Calculated properties

trigonal CaZn2As2(10-11) on tetragonal MnF2(100)
functional: r2SCAN+rVV10
work of separation: 0.52 J/m²
shortest distance across: 2.12 Å
interface dipole: -0.80 eV

Pm-3m TiRe(100) on Pm-3m SrMg(100)
functional: r2SCAN+rVV10
work of separation: 3.19 J/m²
shortest distance across: 2.65 Å
contact potential: 1.38 eV

Pm-3m TmIn3(100) on Fm-3m TaN(100)
functional: r2SCAN+rVV10
work of separation: 2.38 J/m²
shortest distance across: 2.35 Å
contact potential: 0.443 eV

Pm-3m LaAlO3(100) on I-4 Cu2ZnSnS4(001)
functional: r2SCAN+rVV10
work of separation: 1.50 J/m²
shortest distance across: 2.03 Å
interface dipole: -0.48 eV

antifluorite Na2O(110) on orthorhombic ZnAs(010)
functional: r2SCAN+rVV10
work of separation: 0.97 J/m²
shortest distance across: 1.86 Å
interface dipole: -1.92 eV

orthorhombic CdP2(100) on anosovite-type Ta3N5(110)
functional: r2SCAN+rVV10
work of separation: 1.00 J/m²
shortest distance across: 2.33 Å
interface dipole: -0.08 eV

P42/mnm IrO2(100) on P63/mmc Hf(0001)
functional: r2SCAN+rVV10
work of separation: 7.44 J/m²
shortest distance across: 1.98 Å
contact potential: 1.53 eV

rhombohedral KDyS2(10-14) on rhombohedral RbTmS2(10-14)
functional: r2SCAN+rVV10
work of separation: 1.07 J/m²
shortest distance across: 2.74 Å
interface dipole: 0.217 eV

hexagonal Nb5N6(0001) on orthorhombic OsAs2(010)
functional: r2SCAN+rVV10
remark: this method failed a lab check: work of separation
work of separation: 1.93 J/m²

NaCl-type ErAs(100) on tetragonal Ni3P(110)
functional: r2SCAN+rVV10
work of separation: 1.98 J/m²
shortest distance across: 2.32 Å
contact potential: -0.80 eV

I-4 Ni3P(110) on Fm-3m Au(100)
functional: r2SCAN+rVV10
work of separation: 2.55 J/m²
shortest distance across: 2.55 Å
contact potential: -0.328 eV

C2/m Nb6C5(021) on P63/mmc Ti(10-11)
functional: r2SCAN+rVV10
work of separation: 5.00 J/m²
shortest distance across: 2.03 Å
contact potential: -0.09 eV